Computed values

SrMnIrO6 [P312]
functional: r2SCAN+U
B/G: 2.29
longitudinal speed of sound: 5.35 km s⁻¹
shear-wave speed cs: 2.81 km s⁻¹
Debye velocity: 3.15 km s⁻¹
Debye characteristic temperature: 395 K
minimum lattice thermal conductivity: 1.1 W/(m K)

Cu2MoTe4 [I-42m]
functional: r2SCAN+rVV10
B/G: 1.50
longitudinal speed of sound: 2.84 km s⁻¹
shear-wave speed cs: 1.68 km s⁻¹
Debye velocity: 1.87 km s⁻¹
Debye characteristic temperature: 184 K
minimum lattice thermal conductivity: 0.38 W/(m K)

Ti6PdGe2 [P-62m, #189]
functional: r2SCAN meta-GGA
remark: metallic, and in good metals electrons carry most of the heat
B/G: 1.98
longitudinal speed of sound: 6.10 km s⁻¹
shear-wave speed cs: 3.35 km s⁻¹
Debye velocity: 3.73 km s⁻¹
Debye characteristic temperature: 437 K
minimum lattice thermal conductivity: 1.1 W/(m K)

Y3ZrO6 [R-3]
functional: r2SCAN meta-GGA
B/G: 2.47
longitudinal speed of sound: 6.72 km s⁻¹
shear-wave speed cs: 3.44 km s⁻¹
Debye velocity: 3.86 km s⁻¹
Debye characteristic temperature: 471 K
minimum lattice thermal conductivity: 1.3 W/(m K)